| crystal | space group | method | remark | result |
|---|---|---|---|---|
| TiNiPd₆ | P4/mmm, tetragonal | DFT-r2SCAN | - | largest sphere-integrated spin magnetic moment 1.25 μB |
| I-42d CdSnAs2(110) on F-43m AlSb(110) | - | r2SCAN+rVV10 with dielectric-dependent hybrid r2SCAN band edges | not checked against measurements | valence-band edge of CdSnAs₂ above that of AlSb -0.07 eV; conduction-band edge of CdSnAs₂ above that of AlSb -1.56 eV |
| glassy HfO₂-ZrO₂-Y₂O₃ (35.7 mol% ZrO₂ and 8.1 mol% Y₂O₃, balance HfO₂) | - | r2SCAN+rVV10 | a learned potential made the glass | mass density (ρ) 7.438 g/cm^3; elastic modulus 135 GPa; average coordination number of the cations 6.39; average bond length 2.150 angstrom; per-atom formation energy -3.72 eV/atom |
| β-Al₀.₅In₀.₂₅Ga₁.₂₅O₃/β-(AlₓGa₁₋ₓ)₂O₃ (x = 0.125) heterojunction, strained to β-AlIn₀.₅Ga₀.₅O₃ (2̄01) | - | a dielectric-dependent hybrid+SOC | this method failed a lab check: barrier for holes | valence-band edge of β-Al₀.₅In₀.₂₅Ga₁.₂₅O₃ above that of β-Al₀.₂₅Ga₁.₇₅O₃ 0.122 eV |